DFT results

## Br5CsK2Mn (I4/mcm)
r²SCAN+U+rVV10 results
E_f: -1.77 eV/atom

## BiCl6FrMn (P312)
DFT-HSE06 results
largest sphere-integrated Mn moment magnitude: 4.51 μ_B

## Br25NaTc12 (P-1)
r²SCAN+rVV10 results
energy above the hull (EAH): 0.0 meV atom⁻¹
cohesion energy: 3.67 eV/atom
volumetric mass density: 4.92 g/cm³

## BiCa4OP (I4mm), for T = 300 K
DFT-r2SCAN results
phonon frequency below which 50% of the heat is carried for a grain size of 100 nm: 56 cm^-1
phonon frequency below which 90% of the heat is carried for a grain size of 100 nm: 288 cm^-1

## Co2B (Pnma)
r²SCAN + spin-orbit coupling results
spin-only magnetisation: 0.97 T
experimental value: Co2B (Al2Cu type, I4/mcm): saturation moment per atom 0.507 μB (bulk magnetic measurements)

## AuBi6Rh (R-3)
r²SCAN+rVV10 results
intraband plasma frequency: 4.35 eV
rms Fermi velocity ⟨v_F²⟩^(1/2): 6.48 ×10⁵ m/s
resistivity–mean free path product (ρλ): 18.0 ×10⁻¹⁶ Ω m²
smallest intraband plasma frequency: 3.61 eV
maximum plasma frequency: 4.68 eV
ρ0λ along the best axis: 15.6 ×10⁻¹⁶ Ω m²

## P-3m1 HfS2(0001) on R-3c Al2O3(0001)
r²SCAN+rVV10 with HSE06 band edges results
VBO (film − the substrate): 0.520 eV
CBO (film − the substrate): -5.83 eV

## K2HfTeO6 (Fm-3m)
DFT-r2SCAN results
G: 121 GPa
Young's modulus E: 296 GPa
Poisson's ratio: 0.22
volumetric mass density: 6.21 g/cm³
bulk modulus B: 175 GPa
elastic anisotropy (universal index): 0.25

## Cu3Sn (P6_3/mmc), (0001) in-plane biaxial strain of +2%
DFT-r2SCAN results
remark: doubtful
strain energy: 5.699 meV atom⁻¹

## InMnS3Sc (Cmcm)
DFT-r2SCAN results
net magnetic moment μ: 0.00 μB/atom

## Y2AuSe (Cmcm)
DFT-r2SCAN results
abs. cross section per particle volume (small sphere in water, 400–700 nm): 31 μm²/μm³
abs. cross section per particle volume (small sphere in water, 700–1350 nm): 8.7 μm²/μm³

## Br5CK2OOs(1 0 0) (Pnma), O termination above Br, C and OsBr2, from the bulk band edges
r²SCAN+rVV10 results
surface electron affinity (EA): 5.47 eV